Calculated properties

At the PET-MAD-S 1.6 (machine-learned potential) level, CuFeNb₃ (#69) shows a unit-cell volume (Z = 8) of 637.6 Å³ and a volume per atom of 15.94 Å³.
At the rev-vdW-DF2 level, α-anhydrous cadmium sulfate shows a unit cell volume (Z = 2) of 148.2 Å³.
According to DFT-r2SCAN, Sn₃Hf₂Sc₃ (#62) has a cell volume (Z = 4) of 738.6 Å³ and a volume per atom of 23.08 Å³.
According to MACE-MPA-0 (machine-learned potential), Ag5Ge (R32) has a unit cell volume (hexagonal axes, 18 atoms) of 324.4 Å³.
At the DFT-PBEsol level, molybdenum monocarbide (MoC) (#194) shows a conventional cell volume of 39.94 Å³ and a number of atoms in the cell of 4.
At the DFT-PBEsol level, AgLa₂Mg (#225) shows a cell volume V (16 atoms) of 450.1 Å³ and a volume per atom of 28.13 Å³.
At the DFT-HSE06 level, GaPV₂O₈ (#12) shows a volume of the unit cell of 261.6 Å³ and a number of atoms in the cell of 24.
At the MACE-MPA-0 (machine-learned potential) level, Zn₅MgO₆ (#8) shows a volume of the unit cell of 296.8 Å³, a number of formula units Z of 2 and a volume per atom of 12.37 Å³.
At the r²SCAN+rVV10 level, TaCl₄F (#82) shows a volume of the conventional unit cell (Z = 8) of 1246 Å³.
At the r²SCAN+rVV10 level, HfLi₂Fr₂Te₄ (#21) shows a volume of the conventional unit cell (Z = 2) of 684.5 Å³.
At the DFT-PBE level, FeCr₃ (#225) (remark: not the ground state) shows a unit-cell volume (16 atoms) of 182.9 Å³.
According to optB88-vdW, AuLaO₂ (#58) has a unit-cell volume of 137.6 Å³ and a number of atoms in the cell of 8.
At the MACE-MPA-0 (machine-learned potential) level, Co₂ZrH₄ (#88) shows a unit cell volume of 212.1 Å³, a number of formula units Z of 4 and a volume per atom of 7.575 Å³.
At the BEEF-vdW level, Ga₂Ni₃IrCo₂ (#115) shows a volume of the unit cell of 98.07 Å³ and a number of formula units Z of 1.
At the DFT-PBEsol level, Zn₅S₂Se₂Te (#44) shows a unit cell volume of 442.0 Å³ and a number of atoms in the cell of 20.
At the DFT-r2SCAN level, Zn₂LiGe (#216) shows a unit cell volume (Z = 4) of 241.8 Å³.
At the r²SCAN+rVV10 level, InBiO₂ (#166) shows a unit cell volume (hexagonal axes) of 199.4 Å³, a number of atoms in the cell of 12 and a volume per atom of 16.62 Å³.
According to DFT (LDA), calcium zirconium trioxide (CaZrO₃) (#156) has a unit cell volume (5 atoms) of 60.27 Å³ and a volume per atom of 12.05 Å³.
At the DFT-PBEsol level, WCrO4 (Immm) (remark: doubtful: the cell's symmetry or starting geometry may have kept it from a lower structure) shows a unit cell volume (12 atoms) of 123.5 Å³.
At the r²SCAN+rVV10 level, Ag₄BaO₃ (#57) shows a unit cell volume of 566.1 Å³, a number of atoms in the cell of 32 and a volume per atom of 17.69 Å³.
At the DFT-r2SCAN level, β-antimony dioxide (#15) shows a conventional cell volume of 307.8 Å³, a number of atoms in the cell of 24 and a volume per atom of 12.82 Å³.
According to DFT-PBE, Zr₂PbCaO₆ (#99) has a cell volume V of 147.3 Å³ and a number of atoms in the cell of 10.
At the PET-MAD-S 1.6 (machine-learned potential) level, lithium hexafluoroplumbate(IV) (Li₂PbF₆) (#146) shows a cell volume (hexagonal axes) of 334.6 Å³ and a number of formula units Z of 3.
At the DFT-PBEsol level, In₄Cu₃Ni₅ (#156) shows a unit cell volume (Z = 1) of 164.6 Å³ and a volume per atom of 13.71 Å³.